Computed values

tetragonal Ir3 Mg1 Sn4 Sr2 [P-4m2] by r²SCAN → interband ε2 (3 eV) 7.6, interband ε2 (5 eV) 6.3
orthorhombic Al1 Fe1 Sc1 [Imma] by r²SCAN → interband ε2 (0.5 eV) 59, interband ε2 (0.75 eV) 45, interband ε2 (1 eV) 33, interband ε2 (1.25 eV) 25, interband ε2 (1.5 eV) 21, interband ε2 (2 eV) 16
hexagonal Ca1 P4 Rh6 [P-6m2] by r²SCAN → interband ε2 (3 eV) 15, interband ε2 (5 eV) 8.7
tetragonal Ge1 Ru1 Sm1 [P4/nmm] by r²SCAN → interband ε2 (3 eV) 8.7, interband ε2 (5 eV) 10
tetragonal Cu1 Ga3 Y1 [I-4m2] by r²SCAN → interband ε2 (0.5 eV) 40, interband ε2 (0.75 eV) 24, interband ε2 (1 eV) 26, interband ε2 (1.25 eV) 27, interband ε2 (1.5 eV) 28, interband ε2 (2 eV) 21
HfNb2Al [P21/m] by r²SCAN → interband ε2 (3 eV) 15, interband ε2 (5 eV) 12
tetragonal Cu1 La1 Pt1 Sn2 [I-4m2] by r²SCAN → interband ε2 (3 eV) 11, interband ε2 (5 eV) 9.2
tetragonal Al2 Cr3 Mn1 [P4mm] by r²SCAN → interband ε2 (3 eV) 17, interband ε2 (5 eV) 9.2
tetragonal P1 Pd5 Zr1 [P4/mmm] by r²SCAN → interband ε2 (3 eV) 15, interband ε2 (5 eV) 9.9
tetragonal Mg4 Sr1 Y3 [P4/mmm] by r²SCAN → interband ε2 (0.5 eV) 47, interband ε2 (0.75 eV) 26, interband ε2 (1 eV) 19, interband ε2 (1.25 eV) 19, interband ε2 (1.5 eV) 18, interband ε2 (2 eV) 14
hexagonal Co1 Ga1 Ta1 [P-62m] by r²SCAN → interband ε2 (3 eV) 24, interband ε2 (5 eV) 11
Ba2PtAuZn [P21/m] by r²SCAN → interband ε2 (3 eV) 7.8, interband ε2 (5 eV) 4.8
tetragonal B2 Mo1 Ru5 Zr2 [P4/mbm] by r²SCAN → interband ε2 (0.5 eV) 11, interband ε2 (0.75 eV) 12, interband ε2 (1 eV) 18, interband ε2 (1.25 eV) 28, interband ε2 (1.5 eV) 39, interband ε2 (2 eV) 34
Nb2VMo8 [P1] by r²SCAN → interband ε2 (0.5 eV) 52, interband ε2 (0.75 eV) 39, interband ε2 (1 eV) 41, interband ε2 (1.25 eV) 38, interband ε2 (1.5 eV) 34, interband ε2 (2 eV) 28
orthorhombic Al10 Ca1 Rh2 [Cmcm] by r²SCAN → interband ε2 (0.5 eV) 52, interband ε2 (0.75 eV) 45, interband ε2 (1 eV) 41, interband ε2 (1.25 eV) 39, interband ε2 (1.5 eV) 36, interband ε2 (2 eV) 38
rhombohedral Ca2 Pd5 Zn12 [R-3m] by r²SCAN → interband ε2 (0.5 eV) 123, interband ε2 (0.75 eV) 76, interband ε2 (1 eV) 49, interband ε2 (1.25 eV) 32, interband ε2 (1.5 eV) 23, interband ε2 (2 eV) 13
tetragonal Ag4 Al8 Y1 [I4/mmm] by r²SCAN → interband ε2 (0.5 eV) 79, interband ε2 (0.75 eV) 60, interband ε2 (1 eV) 49, interband ε2 (1.25 eV) 44, interband ε2 (1.5 eV) 37, interband ε2 (2 eV) 35
monoclinic O2 Zr5 [C2/c] by r²SCAN → interband ε2 (0.5 eV) 52, interband ε2 (0.75 eV) 43, interband ε2 (1 eV) 37, interband ε2 (1.25 eV) 27, interband ε2 (1.5 eV) 21, interband ε2 (2 eV) 19
orthorhombic As3 Ca3 Ni2 [Cmcm] by r²SCAN → interband ε2 (3 eV) 8.1, interband ε2 (5 eV) 7.4
tetragonal Ga1 Ir2 Mg1 [P4/mmm] by r²SCAN → interband ε2 (3 eV) 13, interband ε2 (5 eV) 6.3
cubic Al1 Mg1 Ni1 Rh1 [F-43m] by r²SCAN → interband ε2 (0.5 eV) 46, interband ε2 (0.75 eV) 26, interband ε2 (1 eV) 22, interband ε2 (1.25 eV) 20, interband ε2 (1.5 eV) 18, interband ε2 (2 eV) 14
tetragonal Al1 Ge2 Y2 [P4/mbm] by r²SCAN → interband ε2 (3 eV) 22, interband ε2 (5 eV) 8.3
trigonal Ca1 Cu2 Eu1 Sb2 [P-3m1] by r²SCAN → interband ε2 (0.5 eV) 7.2, interband ε2 (0.75 eV) 7.4, interband ε2 (1 eV) 4.4, interband ε2 (1.25 eV) 2.0, interband ε2 (1.5 eV) 2.9, interband ε2 (2 eV) 18
tetragonal Au1 Rh2 Ru1 [P4/mmm] by r²SCAN → interband ε2 (3 eV) 17, interband ε2 (5 eV) 4.8
hexagonal Mg3 Pt2 Rh1 Y3 [P-62m] by r²SCAN → interband ε2 (0.5 eV) 90, interband ε2 (0.75 eV) 55, interband ε2 (1 eV) 43, interband ε2 (1.25 eV) 23, interband ε2 (1.5 eV) 23, interband ε2 (2 eV) 12
orthorhombic ordered Ni2Sb0.5As0.5 [Imma] by r²SCAN → interband ε2 (0.5 eV) 78, interband ε2 (0.75 eV) 41, interband ε2 (1 eV) 30, interband ε2 (1.25 eV) 29, interband ε2 (1.5 eV) 28, interband ε2 (2 eV) 19
tetragonal Al1 Ca1 In5 [P4/mmm] by r²SCAN → interband ε2 (0.5 eV) 116, interband ε2 (0.75 eV) 52, interband ε2 (1 eV) 46, interband ε2 (1.25 eV) 39, interband ε2 (1.5 eV) 28, interband ε2 (2 eV) 14
monoclinic Mg2 Pd5 Zn5 [C2/m] by r²SCAN → interband ε2 (0.5 eV) 89, interband ε2 (0.75 eV) 62, interband ε2 (1 eV) 31, interband ε2 (1.25 eV) 19, interband ε2 (1.5 eV) 15, interband ε2 (2 eV) 8.7
tetragonal Mo1 Rh4 [I4/m] by r²SCAN → interband ε2 (3 eV) 25, interband ε2 (5 eV) 5.4
orthorhombic Cu1 P2 Sr1 [Fmm2] by r²SCAN → interband ε2 (3 eV) 6.6, interband ε2 (5 eV) 11
tetragonal Ag1 Hf4 Rh1 [P4/mmm] by r²SCAN → interband ε2 (3 eV) 18, interband ε2 (5 eV) 8.7
MgZn2-type PuOs2 by r²SCAN → interband ε2 (3 eV) 21, interband ε2 (5 eV) 11